When a neutral Ta vacancy (VTa) (8-fold site) in intermetallic Ta₈Cr (space group I4/mmm, no. 139) (calculated in a cell of 27 atoms) is calculated with HSE06, the density of electronic states g(E) within roughly 0.4 eV on either side of the Fermi level is 0.979 states/eV per atom.
When C₁₂H₁₂Br₂Cl₂AuN₂ (space group P1̄, no. 2) (ε = +2.4% along [100], all other strain components zero) is calculated with r²SCAN+D3(BJ), the density of electronic states g(E) within roughly 0.4 eV on either side of the Fermi level is 0.091 states/eV per atom.
We ran r²SCAN on LiBaIrF6 (space group P312) and found that its electric field gradient asymmetry η at the lithium nucleus is 0.00, its principal EFG component Vzz at the Ba site is -13.1 ×10²¹ V/m² and its electric field gradient asymmetry η at the barium nucleus is 0.00.
When cubic TiN(100)/cubic GaP(110) is calculated with r²SCAN+rVV10 with HSE06 band edges (remark: this method failed a lab check: a barrier's change between two metals on one substrate), the ΦBn is 1.04 eV and the ΦBp is 1.17 eV.
We ran OFR2 on Rh2Ir3Pt3 (space group C222) and found that its density of electronic states g(E) within roughly 0.2 eV on either side of the Fermi level is 1.278 states/eV per atom.
We ran HSE06 on RbCON₄H (space group P1̄, no. 2) and found that its calculated min. direct gap is 5.22 eV and its calculated Eg (with SOC) is 5.21 eV.
We ran r²SCAN+rVV10 on TlPuS₂ (thallium plutonium sulfide) (space group R3̄m, no. 166) and found that its ΔEf is -1.5 eV per atom.
When Y5TiP6 (space group C2/m) is calculated with r²SCAN, the 400–700 nm absorption cross section per volume of a sphere in water in the small-particle limit is 13 μm²/μm³ and the 700–1350 nm absorption cross section per volume of a sphere in water in the small-particle limit is 5.3 μm²/μm³.
When K₂UO₄ (potassium uranium oxide) (space group I4/mmm, no. 139) (+3% biaxial (100) strain at constant perpendicular cell length) is calculated with AK13, the average ε∞ is 3.427 and the long-wavelength index of refraction (isotropic average) is 1.851.
When intermetallic Mg₂ZnAl₃ (space group Cm, no. 8) is calculated with r²SCAN, the average Bader volume of Mg is 7.3 Å^3, the average Bader volume of Zn is 31.5 Å^3 and the average Bader volume of Al is 22.3 Å^3.
When intermetallic VMnCoGa (331) (space group F4̄3m, no. 216) is calculated with r²SCAN, the E_surf is 2.0 J/m^2.
When Rb₄PdAs₂S₈ (space group P1̄, no. 2) is calculated with r²SCAN+rVV10, the electron band mass is 2.20 m₀.
When Zr₃P₂ (zirconium phosphide) (space group Pnma, no. 62) is calculated with r²SCAN, the ε1 at 633 nm is 1.2 and the imaginary part of the relative permittivity at 633 nm is 19.
When intermetallic NbRhIr₂ (space group P4/mmm, no. 123) is calculated with HSE06, the Debye temperature derived from elastic moduli is 488.2 K.
We ran LDA on MoOCl₄ (space group I4, no. 79) and found that its calculated largest energy gap near the Fermi level is 1.242 eV and its calculated energy gap between occupied and unoccupied states is 1.242 eV.
When intermetallic Mg₂Ni₃Ga (space group R3̄m, no. 166) is calculated with r²SCAN, the size of the Ni NMR quadrupolar coupling CQ is 18.6 MHz, the highest NQR transition frequency for Ni is 9.55 MHz, the principal EFG component Vzz at the Ga site is -11.0 ×10²¹ V/m², the electric field gradient asymmetry η at the gallium nucleus is 0.00, the size of the Ga NMR quadrupolar coupling CQ is 45.6 MHz and the highest NQR transition frequency for Ga is 22.8 MHz.
We ran r²SCAN on intermetallic ThNiCd (space group Cmcm, no. 63) and found that its intraband plasma frequency is 4.06 eV, its root-mean-square Fermi velocity is 5.20 ×10⁵ m/s, its ρ0 × λ is 16.4 ×10⁻¹⁶ Ω m², its minimum plasma frequency is 2.61 eV, its maximum plasma frequency is 4.71 eV and its figure of merit ρλ along the optimal transport axis is 12.4 ×10⁻¹⁶ Ω m².
When ScMnP (scandium manganese phosphide) (space group P6̄2m, no. 189) is calculated with r²SCAN, the imaginary dielectric function ε2 (interband only) at 0.5 eV is 26, the imaginary dielectric function ε2 (interband only) at 0.75 eV is 25, the imaginary dielectric function ε2 (interband only) at 1 eV is 23, the imaginary dielectric function ε2 (interband only) at 1.25 eV is 23, the imaginary dielectric function ε2 (interband only) at 1.5 eV is 25 and the imaginary dielectric function ε2 (interband only) at 2 eV is 19.
When ilmenite-type LiAsO₃ is calculated with r²SCAN, the lattice thermal conductivity along the most conductive direction at 300 K (BTE, r2SCAN) is 28.55 W/mK.
We ran r²SCAN on intermetallic Sc₄ZrAl₅ (space group P4/mmm, no. 123) and found that its intraband plasma frequency is 2.92 eV, its root-mean-square Fermi velocity is 3.52 ×10⁵ m/s, its ρ0 × λ is 22.2 ×10⁻¹⁶ Ω m², its minimum plasma frequency is 2.10 eV, its maximum plasma frequency is 3.25 eV and its figure of merit ρλ along the optimal transport axis is 18.5 ×10⁻¹⁶ Ω m².
When ZrS₃ (zirconium sulfide) (space group P2₁/m, no. 11) ((001) plane strained biaxially by -3.6%) is calculated with HSE06+D3(BJ), the calculated VBM–CBM gap is 1.4 eV. As measured, unstrained ZrS3 (ZrSe3 type, P21/m) has an optical gap of 2.2 eV (optical absorption).
We ran r²SCAN on Sc₄Ta₂Ge₃C₃ (space group C2/c, no. 15) and found that its intraband plasma frequency is 2.76 eV, its root-mean-square Fermi velocity is 3.80 ×10⁵ m/s, its ρ0 × λ is 25.8 ×10⁻¹⁶ Ω m², its minimum plasma frequency is 1.66 eV, its maximum plasma frequency is 3.39 eV and its figure of merit ρλ along the optimal transport axis is 17.7 ×10⁻¹⁶ Ω m².
We ran r²SCAN on La₂Co₂Ga₂C (lanthanum cobalt gallium carbide) (space group C2/m, no. 12) and found that its magnetization M is 0.0 Bohr magnetons per atom.
We ran r²SCAN on the 119Sn Mössbauer spectrum of intermetallic ZrTa₂Sn (space group Cmcm, no. 63) and found that its isomeric shift of Sn referred to CaSnO₃ or SnO₂ is 1.63 mm/s, its ΔEQ(Sn) is -0.24 mm/s, its principal EFG component Vzz at the Sn site is 2.56 ×10²¹ V/m² and its electric field gradient asymmetry η at the tin nucleus is 0.87.